DFT results

Ga<sub>5</sub>Zn<sub>3</sub>Ca<sub>2</sub> in P-4m2
functional: DFT-r2SCAN
energy above the convex hull: 33 meV/atom
cohesion energy: 2.67 eV per atom
electronic density of states at the Fermi level N(E<sub>F</sub>): 0.30 per eV per atom
band value of the electronic specific heat coefficient: 7.0 mJ/(mol K²)
mass density: 5.46 g/cm³

FeNiAs in P4/nmm
functional: DFT-r2SCAN
energy above the convex hull: 77 meV/atom
electronic density of states at the Fermi level N(E<sub>F</sub>): 0.69 per eV per atom
band value of the electronic specific heat coefficient: 4.86 mJ/(mol K²)
mass density: 8.13 g/cm³